Calculated properties

## Be2 Mg1 N2(01-11) surface (space group P-3m1)
r²SCAN results
surface energy σ: 1.22 J m⁻²

## O19 Re6 Sr4(100) surface (space group Pn-3)
r²SCAN results
surface energy σ: 0.93 J m⁻²

## Ta8Sn (space group I4/mmm), (100) surface, 9.8 Å film
r2SCAN+SOC results
remark: doubtful: it includes the strain energy of another functional's geometry
surface energy σ: 3.13 J m⁻²

## Al1 Au2 Hf1(110) surface (space group Fm-3m)
r²SCAN results
surface energy σ: 1.40 J m⁻²

## Ir5 Ru1(110) surface (space group P4/mmm), d_slab = 5.7 Å
r²SCAN results
surface energy σ: 3.23 J m⁻²

## B1 Cu1 Hg2 S4(100) surface (space group I-4)
r2SCAN+rVV10 results
surface energy σ: 0.51 J m⁻²

## Ga1 Ir2 La2(010) surface (space group C2/c)
r²SCAN results
surface energy σ: 1.07 J m⁻²

## Al1 Ga1 K2 Sn4(10-1) surface (space group P21)
r²SCAN results
surface energy σ: 0.45 J m⁻²